DFT results

crystal  symmetry  case  functional  remark  result
Bi2SO6  Ccce  -  GGA-PBEsol  doubtful: two programs disagree under PBEsol  hole mass (harmonic mean over directions) 1.709 m_e
Zn4Cd2S5Se  P3m1, trigonal  -  GGA-PBEsol  -  hole mass (harmonic mean over directions) 0.387 m_e
Sn4Te3SeH4I4  R3m, rhombohedral  -  SCAN+rVV10  -  hole mass (harmonic mean over directions) 0.815 m_e
ordered MgHf0.5Zr0.5N2  P2/m, monoclinic  -2% (001) biaxial strain  r²SCAN  -  hole mass (harmonic mean over directions) 0.483 m_e; energy relative to the unstrained cell 13.93 meV/atom; mean in-plane stress, positive in tension -10.20 GPa
Sc4PbBaO8  Pm, monoclinic  -  GGA-PBEsol  -  hole mass (harmonic mean over directions) 1.973 m_e
Zn2Hg4SeTe5  Cm, monoclinic  -  HISS  -  hole mass (harmonic mean over directions) 0.139 m_e
TlAgMnSnI6  R3  -  GGA-PBEsol  -  hole mass (harmonic mean over directions) 0.611 m_e; largest spin moment on one atom 4.271 μB; median energy of the optical transitions 3.963 eV
ordered Mg0.25Zn0.5Cd0.25S0.25Te0.75  Pm, monoclinic  -  rMGGAC  -  hole mass (harmonic mean over directions) 0.391 m_e
PbLiCl3  Pm, monoclinic  -  optB86b-vdW  -  hole mass (harmonic mean over directions) 2.373 m_e
BiScSr2O6  I4/m, tetragonal  -  TASK  doubtful  hole mass (harmonic mean over directions) 2.240 m_e
B4CO4  I-4, tetragonal  -  DFT-LDA  -  hole mass (harmonic mean over directions) 1.829 m_e
B2Ga2Al3P7  R3m, rhombohedral  -  optB88-vdW  -  hole mass (harmonic mean over directions) 0.284 m_e